First-principles data

Compound & Space group & Functional & Result \\
\hline
hafnium vanadate (HfV$_{2}$O$_{7}$) & R$\bar{3}$m, no. 166 & r2SCAN & cell volume V (hexagonal axes, Z = 3) 587.7 Å³ \\
rock-salt potassium bromide & - & HSE06 & cell volume V (Z = 4) 296.5 Å³ \\
ordered TiTe$_{2.5}$S$_{0.5}$ & Pm, no. 6 & LDA & cell volume V (8 atoms) 193.7 Å³ \\
Ba$_{4}$CrCuF$_{12}$ & C2/m, no. 12 & SevenNet-l3i5 (machine-learned potential) & cell volume V 602.1 Å³; number of formula units Z 2 \\
Sc3In2N5 & Immm & PBEsol & cell volume V 234.2 Å³; number of atoms in the cell 20; volume per atom 11.71 Å³ \\
PtAg$_{3}$HgCu$_{3}$ & Pmmm, no. 47 & SevenNet-0 (machine-learned potential) & cell volume V (Z = 1) 128.3 Å³ \\
AgZn$_{2}$AlSe$_{4}$ & I$\bar{4}$2m, no. 121 & r2SCAN & cell volume V 378.6 Å³; number of atoms in the cell 16 \\
In2O6BrCl & R3m & MACE-MPA-0 (machine-learned potential) & cell volume V (hexagonal axes) 531.6 Å³; number of formula units Z 3 \\
CsK$_{2}$Fe$_{8}$Te$_{8}$ & Immm, no. 71 & r2SCAN & cell volume V (Z = 2) 1100 Å³ \\
Sr$_{2}$TiSnO$_{6}$ & Fm$\bar{3}$m, no. 225 & SevenNet-l3i5 (machine-learned potential) & cell volume V (40 atoms) 522.8 Å³ \\
fluorite-type nickel disilicide & - & PBE & cell volume V 161.8 Å³; number of formula units Z 4 \\
In2TeSe & Cm & PBE+D3(BJ) & cell volume V (24 atoms) 767.9 Å³; volume per atom 32.00 Å³ \\
PdNi$_{2}$InSb & P3m1, no. 156 & LDA & cell volume V 78.10 Å³; number of formula units Z 1; volume per atom 15.62 Å³ \\
Th$_{5}$In$_{3}$ & P6$_{3}$/mcm, no. 193 & r2SCAN & cell volume V 499.0 Å³; number of atoms in the cell 16 \\
Hf$_{2}$CSn MAX phase & P6$_{3}$/mmc, no. 194 & r2SCAN & cell volume V (Z = 2) 138.6 Å³; volume per atom 17.32 Å³ \\
Ni3Al2 & I4/mmm & r2SCAN & cell volume V (Z = 2) 114.5 Å³; volume per atom 11.45 Å³ \\
MgSbF$_{5}$ & P4/n, no. 85 & r2SCAN & cell volume V 221.9 Å³; number of formula units Z 2; volume per atom 15.85 Å³ \\
lanthanum lutetium oxide (LaLuO$_{3}$) & P$\bar{6}$m2, no. 187 & MACE-MPA-0 (machine-learned potential) & cell volume V (Z = 1) 99.60 Å³ \\
CaB2C6 & Fmm2 & r2SCAN & cell volume V 410.4 Å³; number of atoms in the cell 36 \\
Sn2P2Se6 & Pc & r²SCAN+rVV10 & cell volume V 524.0 Å³; number of formula units Z 2 \\
PtAu & P$\bar{6}$m2, no. 187 & r2SCAN & cell volume V 32.86 Å³; number of formula units Z 1; volume per atom 16.43 Å³ \\
Zr2IBrCl2 & P-1 & r²SCAN+rVV10 & cell volume V 308.6 Å³; number of atoms in the cell 12 \\
Sn3SiGe & Imma & GFN1-xTB (tight binding) & cell volume V (20 atoms) 577.8 Å³ \\
Nb4AlC2As & P-6m2 & SevenNet-0 (machine-learned potential) & cell volume V (Z = 1) 119.1 Å³ \\